Simulation summary

Calculations on tetragonal RbKCa<sub>2</sub>P<sub>2</sub> in P4/nmm with r2SCAN+rVV10 yield a total magnetic moment per formula unit of 0.00 μB.
Calculations on CsCl-type HfRh with DFT (PBE) yield a total magnetic moment of 0.00 μB per formula unit.
With DFT (r2SCAN), we obtain for orthorhombic CaPa<sub>2</sub>N<sub>4</sub> in Pnma a magnetic moment of 0.00 μB/formula unit.
Calculations on rhombohedral Zr<sub>2</sub>CrN in R-3m with WC (remark: another spin order may be lower) yield a total magnetic moment of 3.16 μB per formula unit.
Calculations on CeCuSn in P63mc with DFT (r2SCAN) yield a magnetic moment per formula unit of 0.00 μB.
With DFT (PBEsol), we obtain for cubic MnTe<sub>2</sub> in Pa-3 (remark: other calculations of this phase find no net moment) a net magnetic moment of 3.22 μB per formula unit.
With r2SCAN+rVV10, we obtain for MgGa2Se4 in I-4 a net moment per formula unit of 0.00 μB.
Calculations on orthorhombic AgInSnS<sub>4</sub> in Imma with DFT (r2SCAN) yield a net moment of 0.00 μB/formula unit.
Calculations on monoclinic PdGa<sub>2</sub>O<sub>5</sub> in C2/m with r2SCAN+rVV10 yield a total spin moment of 0.00 μB per formula unit.
Calculations on orthorhombic Nb<sub>2</sub>VIr<sub>5</sub> in Amm2 with optB88-vdW (remark: another spin order may be lower) yield a total spin moment of 0.80 μB/formula unit.
Calculations on monoclinic EuGa in C2/m with hybrid DFT (HSE06) (remark: other calculations of this phase find no net moment) yield a total magnetic moment of 7.08 μB per formula unit.
Calculations on orthorhombic inverse perovskite Sr<sub>3</sub>SiO with DFT (r2SCAN) yield a total magnetic moment per formula unit of 0.00 μB.
Calculations on Mg6FeVO8 in Cmmm with r2SCAN+U yield a net moment per formula unit of 0.00 μB.
Calculations on tetragonal KCuWS<sub>4</sub> in I-4 with DFT (r2SCAN) yield a magnetic moment of 0.00 μB per formula unit.
With DFT (r2SCAN), we obtain for rhombohedral RbNaLi<sub>4</sub>Sb<sub>2</sub> in R-3m a total magnetic moment per formula unit of 0.00 μB.
With DFT (r2SCAN), we obtain for orthorhombic Fe<sub>5</sub>Co<sub>2</sub>Al<sub>7</sub> in Cmmm a magnetic moment per formula unit of 0.00 μB.